First-principles data

crystal, space group, system, theory, remark, result
In2NiPd, Fm-3m, -, MACE-MPA-0 (machine-learned potential), without LO-TO splitting, highest-frequency Γ mode without LO–TO splitting 144 cm^-1
Ga3AlP4, P-4m2, on the lattice of Ga3AlAs4, HSE06, -, calculated VBM–CBM gap 2.05 eV
Ru4Pd4Ni, I4/mmm, +1% uniaxial strain along [001], r2SCAN, -, V/N 14.0 Å^3/atom
Ba3Mn2MoO9, P-3m1, -, r2SCAN+U, -, calculated VBM–CBM gap 0.00 eV
NbCuO3Cl, P-1, -, r2SCAN+U, -, distance to the convex hull 58 meV/atom; density 4.58 g/cc
La6Rh2Sn, C2/m, 119Sn Mössbauer spectrum, r2SCAN, -, isomer shift at Sn nuclei (CaSnO3 or SnO2 standard) 1.93 mm/s; electric quadrupole splitting at the tin nucleus 0.36 mm/s; Vzz at the Sn nucleus -4.22 ×10²¹ V/m²; EFG asymmetry parameter η at the Sn site 0.49
Sn2ZnMgAs4, Fmm2, -, mBJ, -, calculated VBM–CBM gap 0.54 eV
CsCdBr3, P63/mmc, Br vacancy, r2SCAN+rVV10 with HSE06 band edges, further charges may be stable, emission bandwidth at 300 K for hole capture by a center of charge -1 0.55 eV
WNiSe4, P2/c, -, AM05, doubtful: it includes the strain energy of another functional's geometry, E_form -0.18 eV/atom
HfScAgS4, Imma, holes, r2SCAN with spin–orbit coupling, "The undoped crystal's own electrons and holes change the coefficient by 10 μV/K or more up to 10¹⁸ per cm³ at 900 K, and the second set's often at heavier doping and lower temperature too. Those values hang on the gap, and on giving electrons and holes the same relaxation time. r2SCAN usually makes a gap too narrow. HSE06 gives these bands a gap of 1.55 eV", maximum power factor per unit relaxation time (PF/τ) for Seebeck magnitudes ≥ 100 μV/K at 300 K 11 ×10¹⁰ W/(m K² s)
KBOF2, P21/c, "O vacancy, site 4e at 0.14 0.24 0.63", HSE06, further charges may be stable, ε(0/2+) − Ev 3.27 eV; Ec − ε(0/2+) 4.84 eV
Cd5S4Se, Cm, "neutral Se-on-S antisite (site 2 of 4), 30-atom cell, from the pure elements", MACE-MPA-0 (machine-learned potential), -, formation energy 0.03 eV
PbBa5P2, I4/mcm, -, r2SCAN+rVV10, -, Vzz at the Pb nucleus -10.6 ×10²¹ V/m²; EFG asymmetry parameter η at the Pb site 0.00; Vzz at the P nucleus 0.90 ×10²¹ V/m²; EFG asymmetry parameter η at the P site 0.29
CaIn2Ga, P4/mmm, -, r2SCAN, -, V/N 23.8 Å^3/atom
Al2Au8Cu, P-1, -, r2SCAN, -, modulus of the aluminum nuclear quadrupole coupling e²Qq/h 3.03 MHz; position of the highest-frequency peak in the aluminum NQR spectrum 0.820 MHz
AgAsSeO6, P312, -, r2SCAN shifted to the HSE06 gap, -, refractive index at 589 nm (E ⊥ c) 2.09; refractive index at 589 nm for light polarized along c 2.04